DFT results

r²SCAN predicts that C₆Mn₂N₆Os (P3̄1m) has a root mean square atomic displacement (N, ∥ c, 298 K) of 0.112 Å and a 298 K rms displacement ⟨u_⊥c²⟩^(1/2) of nitrogen atoms of 0.121 Å.